tetragonal Ba₃Al₂Zn [P4/mmm] by r2SCAN -> unit cell volume (Z = 1) 212.0 Å³, volume per atom 35.34 Å³
Li2RhGa [F-43m] by r2SCAN -> unit cell volume 209.8 Å³, number of atoms in the cell 16
YZr2Ni3Al3 [Imm2] by PBE -> unit cell volume 602.7 Å³, number of formula units Z 4
TaWNb2Si4Sb4 [I4mm] by SG4 -> unit cell volume 422.0 Å³, number of formula units Z 2, volume per atom 17.58 Å³
inverse perovskite Ti₃InC by PBEsol -> unit cell volume 74.05 Å³, number of atoms in the cell 5
tetragonal RuTiAl [I4mm] by HISS -> unit cell volume (Z = 2) 86.59 Å³
BaCaBr4 [P2/c] by r2SCAN+rVV10 -> unit cell volume 416.8 Å³, number of formula units Z 2
orthorhombic Hg₂MgZnSe₄ [Ama2] by PBEsol -> unit cell volume 847.6 Å³, number of formula units Z 4
Sr2TeI2 [R-3m] by MACE-MPA-0+D3(BJ) (machine-learned potential) -> unit cell volume (hexagonal axes, 15 atoms) 611.1 Å³
rhombohedral Mg₁₈Zn₈TiO₂₇ [R-3m] by r2SCAN -> unit cell volume (hexagonal axes, Z = 3) 1539 Å³
scheelite-type calcium molybdate [I4₁/a] by r2SCAN0 -> unit cell volume (Z = 4) 306.7 Å³
trigonal Pb₄Hg₄Se₇S [P3m1] by PET-MAD-S 1.6 (machine-learned potential) -> unit cell volume (16 atoms) 476.3 Å³
hexagonal Nb₃Te₄ [P6₃/m] by PBEsol -> unit cell volume 353.9 Å³, number of atoms in the cell 14
monoclinic In₂Al₃NP₄ [Cm] by PBEsol -> unit cell volume 396.7 Å³, number of atoms in the cell 20
triclinic TlAg₂CuF₆ [P-1] by r2SCAN+U -> unit cell volume 290.0 Å³, number of formula units Z 2, volume per atom 14.50 Å³
ilmenite sodium niobate by PBE -> unit cell volume (hexagonal axes, 30 atoms) 397.9 Å³
cubic platinum [Fm-3m] by LDA -> unit cell volume (4 atoms) 58.96 Å³
orthorhombic Ba₃SnO₄ [Pmn2₁] by r2SCAN -> unit cell volume (16 atoms) 324.0 Å³
LaRh2B2N [I4/mmm] by r2SCAN -> unit cell volume (12 atoms) 151.0 Å³
tetragonal Ba₄Bi₂S [I4/mmm] by MACE-MPA-0 (machine-learned potential) -> unit cell volume 640.4 Å³, number of atoms in the cell 14, volume per atom 45.74 Å³
monoclinic sodium cuprate(III) [C2/m] by HSEsol -> unit cell volume 88.72 Å³, number of atoms in the cell 8, volume per atom 11.09 Å³
D022 TaPd₃ [I4/mmm] by r2SCAN -> unit cell volume 121.4 Å³, number of atoms in the cell 8
monoclinic MoReS₂Se₂ [Pm] by PBE+D3(BJ) -> unit cell volume 221.8 Å³, number of atoms in the cell 12
rhombohedral Sn₇STe₆ [R-3m] by r2SCAN -> unit cell volume (hexagonal axes, 42 atoms) 1305 Å³
orthorhombic lithium orthotantalate [Pnma] by HSE06 -> unit cell volume 374.1 Å³, number of formula units Z 4, volume per atom 11.69 Å³
Ag3MoO3F3 [R3] by r2SCAN -> unit cell volume (hexagonal axes) 416.1 Å³, number of formula units Z 3
Fe3C-type Pd₃Si by RPBE -> unit cell volume (Z = 4) 243.7 Å³
cubic yttrium hexaboride [Pm-3m] by r2SCAN -> unit cell volume 68.53 Å³, number of formula units Z 1
K3VCl6 [P21/c] by r2SCAN+U+rVV10 -> unit cell volume 547.6 Å³, number of formula units Z 2, volume per atom 27.38 Å³
Ca2LaIn3 [Cmmm] by r2SCAN -> unit cell volume 702.2 Å³, number of formula units Z 4
tetragonal B₂PAs [I-42d] by r2SCAN+rVV10 -> unit cell volume 201.1 Å³, number of formula units Z 4
tetragonal TlCuMnS₂ [I-4m2] by r2SCAN -> unit cell volume (10 atoms) 205.9 Å³, volume per atom 20.59 Å³